Crystal	Symmetry	System	Functional	Average isomer shift relative to Ir metal [mm/s]
MnIr3Al4	Pmmm, no. 47	193Ir Mössbauer spectrum	r2SCAN meta-GGA	-0.29
YVIr2Sb2	Pmn21	193Ir Mössbauer spectrum	r2SCAN meta-GGA	0.43
Ni2RhIr3	C2/c, no. 15	193Ir Mössbauer spectrum	r2SCAN meta-GGA	0.61